Calculated properties

At the r2SCAN+U+rVV10 level, RbVCl3 (space group P63/mmc) shows a band gap pressure coefficient of -15.4 meV/GPa, a calculated band gap volume deformation potential of 0.35 eV, a calculated rate of change of the minimum vertical gap with the natural logarithm of volume of 0.38 eV, a d(log moment)/d(log volume) of 0.10 and a bulk modulus of 23.0 GPa.

At the r2SCAN+rVV10 level, tetragonal Br5 Cs2 P1 (space group I4mm) shows a band gap pressure coefficient of -143 meV/GPa, a calculated band gap volume deformation potential of 1.83 eV, a calculated rate of change of the minimum vertical gap with the natural logarithm of volume of 0.90 eV and a bulk modulus of 12.8 GPa.

At the r2SCAN meta-GGA level, triclinic La4 O12 Ti3 (space group P-1) shows a band gap pressure coefficient of -9.0 meV/GPa, a calculated band gap volume deformation potential of 1.14 eV and a bulk modulus of 127 GPa.

At the r2SCAN meta-GGA level, Na2PdSe2 (space group Cmc21) shows a band gap pressure coefficient of 5.5 meV/GPa, a calculated band gap volume deformation potential of -0.19 eV, a calculated rate of change of the minimum vertical gap with the natural logarithm of volume of -0.60 eV and a bulk modulus of 34.7 GPa.

At the r2SCAN+rVV10 level, triclinic C2H9N4NaO3S (space group P-1) shows a band gap pressure coefficient of -67.4 meV/GPa, a calculated band gap volume deformation potential of 1.39 eV, a calculated rate of change of the minimum vertical gap with the natural logarithm of volume of 1.37 eV and a bulk modulus of 20.6 GPa.

According to r2SCAN+rVV10, orthorhombic Ba1 Cs1 S4 V1 (space group Pnma) has a band gap pressure coefficient of -46.4 meV/GPa, a calculated band gap volume deformation potential of 1.22 eV, a calculated rate of change of the minimum vertical gap with the natural logarithm of volume of 1.24 eV and a bulk modulus of 26.3 GPa.

According to r2SCAN meta-GGA, monoclinic As1 F1 Ni1 (space group P21) has a band gap pressure coefficient of -11.9 meV/GPa, a calculated band gap volume deformation potential of 1.15 eV, a calculated rate of change of the minimum vertical gap with the natural logarithm of volume of 1.58 eV, a d(log moment)/d(log volume) of 0.97 and a bulk modulus of 96.3 GPa.

According to r2SCAN meta-GGA, monoclinic As2 Pr1 (space group P21/c) (remark: 4f levels left out) has a band gap pressure coefficient of -14.2 meV/GPa, a calculated band gap volume deformation potential of 0.99 eV, a calculated rate of change of the minimum vertical gap with the natural logarithm of volume of 0.92 eV and a bulk modulus of 69.7 GPa.

At the r2SCAN meta-GGA level, BaPdCr2O8 (space group P-3) shows a band gap pressure coefficient of -138 meV/GPa, a calculated band gap volume deformation potential of 3.66 eV, a calculated rate of change of the minimum vertical gap with the natural logarithm of volume of 3.86 eV, a d(log moment)/d(log volume) of 0.04 and a bulk modulus of 26.5 GPa.

At the r2SCAN meta-GGA level, monoclinic Ag1 Mn1 O4 (space group P21/c) shows a band gap pressure coefficient of -103 meV/GPa, a calculated band gap volume deformation potential of 3.41 eV, a calculated rate of change of the minimum vertical gap with the natural logarithm of volume of 3.40 eV and a bulk modulus of 33.1 GPa.

At the r2SCAN meta-GGA level, Ba2La2Ge4O13 (space group C2/c) shows a band gap pressure coefficient of 53.1 meV/GPa, a calculated band gap volume deformation potential of -3.80 eV, a calculated rate of change of the minimum vertical gap with the natural logarithm of volume of -3.95 eV and a bulk modulus of 71.5 GPa.

At the r2SCAN meta-GGA level, monoclinic Ca1 Ga3 La1 S7 (space group P21) shows a band gap pressure coefficient of 0.9 meV/GPa, a calculated band gap volume deformation potential of -0.05 eV, a calculated rate of change of the minimum vertical gap with the natural logarithm of volume of -0.05 eV and a bulk modulus of 52.5 GPa.

According to r2SCAN+rVV10, monoclinic Ba1 Ga1 Ge1 N1 Sr1 (space group P21/m) has a band gap pressure coefficient of -2.5 meV/GPa, a calculated band gap volume deformation potential of 0.12 eV, a calculated rate of change of the minimum vertical gap with the natural logarithm of volume of 0.75 eV and a bulk modulus of 48.3 GPa.

According to r2SCAN+U, LaMgCrSnO6 (space group Pc) has a band gap pressure coefficient of 19.4 meV/GPa, a calculated band gap volume deformation potential of -3.48 eV, a calculated rate of change of the minimum vertical gap with the natural logarithm of volume of -3.48 eV, a d(log moment)/d(log volume) of 0.13 and a bulk modulus of 179 GPa.

According to r2SCAN meta-GGA, orthorhombic Ca1 Cu1 S1 Te2 Y1 (space group Cmcm) has a band gap pressure coefficient of -53.4 meV/GPa, a calculated band gap volume deformation potential of 2.79 eV, a calculated rate of change of the minimum vertical gap with the natural logarithm of volume of 1.87 eV and a bulk modulus of 52.4 GPa.

According to r2SCAN meta-GGA, cubic Cl1 Mo1 S1 (space group F-43m) has a band gap pressure coefficient of 23.5 meV/GPa, a calculated band gap volume deformation potential of -1.53 eV, a calculated rate of change of the minimum vertical gap with the natural logarithm of volume of -1.37 eV and a bulk modulus of 65.0 GPa.

According to r2SCAN+rVV10, tetragonal Se4 Sn1 Sr3 (space group P4/mmm) has a band gap pressure coefficient of -49.8 meV/GPa, a calculated band gap volume deformation potential of 2.42 eV, a calculated rate of change of the minimum vertical gap with the natural logarithm of volume of 2.37 eV and a bulk modulus of 48.6 GPa.

According to r2SCAN meta-GGA, La2WO6 (space group C2/c) has a band gap pressure coefficient of -18.4 meV/GPa, a calculated band gap volume deformation potential of 1.94 eV, a calculated rate of change of the minimum vertical gap with the natural logarithm of volume of 1.49 eV and a bulk modulus of 106 GPa.

According to r2SCAN+U, Y2NiMnO6 (space group P21/c) has a band gap pressure coefficient of 8.0 meV/GPa, a calculated band gap volume deformation potential of -1.56 eV, a d(log moment)/d(log volume) of 0.23 and a bulk modulus of 194 GPa.

According to r2SCAN+U, Ba2NiPtO6 (space group P-3m1) has a band gap pressure coefficient of -6.2 meV/GPa, a calculated band gap volume deformation potential of 0.53 eV, a calculated rate of change of the minimum vertical gap with the natural logarithm of volume of 0.89 eV and a bulk modulus of 85.9 GPa.

At the r2SCAN meta-GGA level, monoclinic Au2 Ca1 O16 S4 (space group C2/m) shows a band gap pressure coefficient of 31.8 meV/GPa, a calculated band gap volume deformation potential of -0.74 eV, a calculated rate of change of the minimum vertical gap with the natural logarithm of volume of -0.42 eV and a bulk modulus of 23.3 GPa.

At the r2SCAN meta-GGA level, orthorhombic Cd3 Mg1 O4 (space group Pmmm) shows a band gap pressure coefficient of 13.2 meV/GPa, a calculated band gap volume deformation potential of -2.00 eV, a calculated rate of change of the minimum vertical gap with the natural logarithm of volume of -2.15 eV and a bulk modulus of 151 GPa.

According to r2SCAN+U, tetragonal Nb1 O6 Sr2 V1 (space group I4/m) has a band gap pressure coefficient of -15.6 meV/GPa, a calculated band gap volume deformation potential of 2.66 eV, a calculated rate of change of the minimum vertical gap with the natural logarithm of volume of 2.01 eV, a d(log moment)/d(log volume) of 0.37 and a bulk modulus of 170 GPa.

According to r2SCAN+U, monoclinic Ca1 Cr1 La1 Mn1 O6 (space group Pc) has a band gap pressure coefficient of 6.7 meV/GPa, a calculated band gap volume deformation potential of -1.29 eV, a calculated rate of change of the minimum vertical gap with the natural logarithm of volume of 0.47 eV, a d(log moment)/d(log volume) of 0.42 and a bulk modulus of 191 GPa.

At the r2SCAN+rVV10 level, monoclinic Br5 K2 Sb1 (space group C2) shows a band gap pressure coefficient of -346 meV/GPa, a calculated band gap volume deformation potential of 2.69 eV, a calculated rate of change of the minimum vertical gap with the natural logarithm of volume of 2.64 eV and a bulk modulus of 7.8 GPa.

According to r2SCAN+U, orthorhombic Ca1 Co1 O4 Sn1 (space group Imma) has a band gap pressure coefficient of 14.7 meV/GPa, a calculated band gap volume deformation potential of -2.00 eV, a calculated rate of change of the minimum vertical gap with the natural logarithm of volume of -2.00 eV, a d(log moment)/d(log volume) of 0.05 and a bulk modulus of 136 GPa.

According to r2SCAN+U, monoclinic FePO4·H2O (space group C2/c) has a band gap pressure coefficient of 15.3 meV/GPa, a calculated band gap volume deformation potential of -1.03 eV, a calculated rate of change of the minimum vertical gap with the natural logarithm of volume of -1.03 eV, a d(log moment)/d(log volume) of 0.04 and a bulk modulus of 67.3 GPa.

According to r2SCAN meta-GGA, ilmenite LiNbO3 has a band gap pressure coefficient of -4.3 meV/GPa, a calculated band gap volume deformation potential of 0.35 eV, a calculated rate of change of the minimum vertical gap with the natural logarithm of volume of 0.40 eV and a bulk modulus of 83.3 GPa. In experiments on LiNbO3 (R3c), the bulk modulus is 112 GPa.

At the r2SCAN+rVV10 level, monoclinic Bi1 Sc1 Se3 (space group P21/m) shows a band gap pressure coefficient of -66.3 meV/GPa, a calculated band gap volume deformation potential of 2.33 eV, a calculated rate of change of the minimum vertical gap with the natural logarithm of volume of -0.25 eV and a bulk modulus of 35.1 GPa.

According to r2SCAN+rVV10, Ta2Mo2O11 (space group R-3m) has a band gap pressure coefficient of 19.2 meV/GPa, a calculated band gap volume deformation potential of -0.72 eV, a calculated rate of change of the minimum vertical gap with the natural logarithm of volume of -0.84 eV and a bulk modulus of 37.3 GPa.

At the r2SCAN+rVV10 level, triclinic C13H14BN3O (space group P1) shows a band gap pressure coefficient of -129 meV/GPa, a calculated band gap volume deformation potential of 1.38 eV, a calculated rate of change of the minimum vertical gap with the natural logarithm of volume of 1.01 eV and a bulk modulus of 10.7 GPa.

According to r2SCAN+rVV10, monoclinic Ca5 Sr1 Te6 (space group C2/m) has a band gap pressure coefficient of -67.6 meV/GPa, a calculated band gap volume deformation potential of 2.75 eV, a calculated rate of change of the minimum vertical gap with the natural logarithm of volume of 1.27 eV and a bulk modulus of 40.7 GPa.